Simulation summary

HSE06 defect energies in mass action run on 4H polytype of SiC containing 10^19.45 B dopant atoms/cm³ after growth at 2200 °C in a 10^−1 bar hydrogen ambient with anion share 1 (remark: hydrogen from H2 or its compound with the anion, whichever gives it the lower chemical potential) finished: log₁₀(p/cm⁻³) = 18.04, log₁₀(compensating charge density/cm⁻³) = 16.61, supersaturation in energy terms = -0.0328 eV
VASP (PBEsol with hybrid band edges) run on GaAs, doped with 10^19 cm⁻³ Be, grown at 875 °C with anion share 0.6 finished: log₁₀(p/cm⁻³) = 19.00, log₁₀(compensating charge density/cm⁻³) = 16.08, supersaturation in energy terms = -0.584 eV
HSE (33% exact exchange) defect energies in mass action run on cadmium-doped GaAs with a dopant concentration of 10^16 cm⁻³, grown at 850 °C and anion share 0.45 finished: log₁₀(p/cm⁻³) = 16.00, log₁₀ of the solubility C_sol in cm⁻³ = 19.09, supersaturation in energy terms = -1.20 eV
VASP (PBEsol with hybrid band edges) run on niobium-doped MoS₂ with a dopant concentration of 10^19 cm⁻³, grown at 700 °C and anion share 0.7 finished: log₁₀(p/cm⁻³) = 17.83, supersaturation in energy terms = -0.471 eV